{"formula": "Ce2Tc3Cu", "sg": "C2/m", "xc": "DFT-r2SCAN", "ε2^inter(3 eV)": 22, "ε2^inter(5 eV)": 9.8}
{"formula": "La3Pd2Cu", "sg": "P4/mmm", "xc": "DFT-r2SCAN", "ε2^inter(3 eV)": 9.2, "ε2^inter(5 eV)": 9.3}
{"formula": "Nb4Ru5In", "sg": "P4/mmm", "xc": "DFT-r2SCAN", "ε2^inter(0.5 eV)": 82, "ε2^inter(0.75 eV)": 50, "ε2^inter(1 eV)": 31, "ε2^inter(1.25 eV)": 25, "ε2^inter(1.5 eV)": 23, "ε2^inter(2 eV)": 30}
{"formula": "Mg2HfPd9", "sg": "P4/mmm", "xc": "DFT-r2SCAN", "ε2^inter(0.5 eV)": 56, "ε2^inter(0.75 eV)": 32, "ε2^inter(1 eV)": 18, "ε2^inter(1.25 eV)": 14, "ε2^inter(1.5 eV)": 16, "ε2^inter(2 eV)": 27}
{"formula": "Pd2Pt6In", "sg": "P42/mnm", "xc": "DFT-r2SCAN", "ε2^inter(3 eV)": 11, "ε2^inter(5 eV)": 4.9}
{"formula": "Ag2I2Cl5", "sg": "C2/m", "xc": "r2SCAN+rVV10", "ε2^inter(3 eV)": 4.6, "ε2^inter(5 eV)": 1.4}
{"formula": "Ba2Zn3In4Sn", "sg": "P-4m2", "xc": "DFT-r2SCAN", "ε2^inter(3 eV)": 14, "ε2^inter(5 eV)": 4.9}
{"formula": "Y3Cu2Ga7", "sg": "R-3m", "xc": "DFT-r2SCAN", "ε2^inter(3 eV)": 22, "ε2^inter(5 eV)": 7.9}
{"formula": "La6Pt13Zn4", "sg": "Im-3m", "xc": "DFT-r2SCAN", "ε2^inter(0.5 eV)": 62, "ε2^inter(0.75 eV)": 45, "ε2^inter(1 eV)": 43, "ε2^inter(1.25 eV)": 29, "ε2^inter(1.5 eV)": 25, "ε2^inter(2 eV)": 17}
{"formula": "SrAu2In2", "sg": "P4/nmm", "xc": "DFT-r2SCAN", "ε2^inter(0.5 eV)": 92, "ε2^inter(0.75 eV)": 37, "ε2^inter(1 eV)": 33, "ε2^inter(1.25 eV)": 25, "ε2^inter(1.5 eV)": 24, "ε2^inter(2 eV)": 15}
{"formula": "Y2PtGa10", "sg": "I4/mmm", "xc": "DFT-r2SCAN", "ε2^inter(0.5 eV)": 86, "ε2^inter(0.75 eV)": 57, "ε2^inter(1 eV)": 37, "ε2^inter(1.25 eV)": 30, "ε2^inter(1.5 eV)": 33, "ε2^inter(2 eV)": 32}
{"formula": "Hf6PdBi2", "sg": "P-62m", "xc": "DFT-r2SCAN", "ε2^inter(0.5 eV)": 27, "ε2^inter(0.75 eV)": 28, "ε2^inter(1 eV)": 27, "ε2^inter(1.25 eV)": 30, "ε2^inter(1.5 eV)": 32, "ε2^inter(2 eV)": 20}
{"formula": "LaNiRhGe2", "sg": "P4/nmm", "xc": "DFT-r2SCAN", "ε2^inter(0.5 eV)": 50, "ε2^inter(0.75 eV)": 54, "ε2^inter(1 eV)": 35, "ε2^inter(1.25 eV)": 26, "ε2^inter(1.5 eV)": 18, "ε2^inter(2 eV)": 18}
{"formula": "MoRhPt2", "sg": "Pmm2", "xc": "DFT-r2SCAN", "ε2^inter(3 eV)": 23, "ε2^inter(5 eV)": 6.6}
{"formula": "LaSb (lanthanum antimonide)", "sg": "P4/mmm", "xc": "r2SCAN+rVV10", "ε2^inter(3 eV)": 19, "ε2^inter(5 eV)": 8.3}
{"formula": "La2Pd3AlSn4", "sg": "P-4m2", "xc": "DFT-r2SCAN", "ε2^inter(3 eV)": 12, "ε2^inter(5 eV)": 8.2}